| crystal | symmetry | case | theory | result |
|---|---|---|---|---|
| CrPd₄ | I4/m | - | DFT-r2SCAN | bulk modulus 171 GPa |
| MgHfIrZn | F-43m | on the lattice of MgTiIrZn | DFT-r2SCAN | lowest optical phonon frequency at Γ (imaginary shown as negative) 131.5 cm^-1; electron-phonon coupling parameter 0.477; electron mean free path λ (300 K) 4.601 nm |
| CdZn4Se5 | I-4m2 | interstitial Se | r²SCAN with HSE06 band edges | 0–0 transition energy for electron capture starting from charge state +1 1.84 eV; lattice relaxation energy for electron capture by the +1 charge state 0.23 eV; mean phonon energy ħω for electron capture at q = +1 24 meV; lower bound on the electron–phonon coupling strength (Huang–Rhys S) for electron capture at defect charge +1 9.4; classical CC-diagram barrier to nonradiative electron trapping by a defect of charge +1 2.87 eV; emission peak energy for radiative electron capture in charge state +1 1.62 eV |
| Bi₂NiScO₆ | Pc | - | r²SCAN+U | C46 -2.3 GPa |
| hexagonal K₃Bi | P6₃/mmc | - | r²SCAN+rVV10 | minimum K–Bi interatomic distance 3.54 Å |
| K₃Bi₂PuSe₆ | C2/m | - | r²SCAN+rVV10 | effective mass of electrons at an angle of 3° to the crystallographic a axis 10 m₀; effective electron mass in the b direction 27 m₀ |
| 1T-TaSe₂ | P3̄m1 | +0.8% uniaxial strain along [11-20] | rVV10 | lowest optical phonon frequency at Γ (imaginary shown as negative) 136.6 cm^-1 |
| La₂HfPt₄Ge₃ | P4̄m2 | - | DFT-r2SCAN | plasma energy ħω_p 2.99 eV; rms electron group velocity at EF 3.39 ×10⁵ m/s; ρ0λ product 20.7 ×10⁻¹⁶ Ω m²; minimum plasma frequency 2.37 eV; plasma frequency along the direction where it is highest 3.25 eV; best-axis ρλ 17.7 ×10⁻¹⁶ Ω m² |
| C₉H₉Cl₃ | P1̄ | - | r²SCAN+rVV10 shifted to the HSE06 gap | 589 nm index of refraction with vibration direction approximately normal to (100) 1.59; refractive index at 589 nm in a direction 13° from the b axis 1.97; n(589 nm) at 43° from c 1.98 |
| Li2CeCmMo4O16 | P-4 | - | r²SCAN+U | effective mass of electrons 2.10 m₀ |
| Ca₅As₃F | I4/mcm | - | DFT-r2SCAN | V/N 23.9 Å3/atom |
| Ni₂CuAl₃ | P4/mmm | (001) slab, a half-occupied layer of Cu termination above Al | DFT-r2SCAN | work function Φ 4.64 eV |
| Fe₈Al₃ | R3̄m | no spin | DFT-PBEsol | electronic DOS in a window of about ±0.4 eV centered on the Fermi energy 2.061 states/eV per atom; E − EFM (reference started ferromagnetic) 310.5 meV per Fe atom |
| B1 SrS | - | (100) slab, SrS termination above SrS | r²SCAN+rVV10 | change in distance of the outermost Sr atoms from the slab midplane on relaxation -0.05 Å; change in distance of the outermost S atoms from the slab midplane on relaxation 0.00 Å |
| La₂Ag₂Sn₃ | Cmcm | - | DFT-r2SCAN | minimum Ag–Sn interatomic distance 2.78 Å; minimum La–Ag interatomic distance 3.34 Å; minimum La–Sn interatomic distance 3.36 Å |
| Tl₅AmS₄ | C2/m | - | r²SCAN+rVV10 | mean Bader effective charge QB of Tl 0.51 e; mean Bader effective charge QB of Am 1.75 e; mean Bader effective charge QB of S -1.07 e |